First-principles data

Calculations on Ba2SbSe3 [Immm] with r2SCAN+rVV10 yield a nearest-neighbour Sb–Se distance of 2.68 Å and a nearest-neighbour Ba–Se distance of 3.23 Å.
Calculations on ErDy3Na4Se8 [R-3m] with r2SCAN+rVV10 yield a nearest-neighbour Er–Se distance of 2.84 Å, a nearest-neighbour Dy–Se distance of 2.85 Å and a nearest-neighbour Na–Se distance of 2.99 Å.
Calculations on AgZn4Al [F-43m] with DFT-r2SCAN yield a smallest zinc–zinc separation d_min of 2.52 Å, a nearest-neighbour Ag–Zn distance of 2.96 Å and a nearest-neighbour Zn–Al distance of 2.96 Å.
With DFT-r2SCAN, we obtain for InNb14Ta [P4/mmm] a smallest niobium–niobium separation d_min of 2.80 Å, a nearest-neighbour Ta–Nb distance of 2.85 Å and a nearest-neighbour Nb–In distance of 2.95 Å.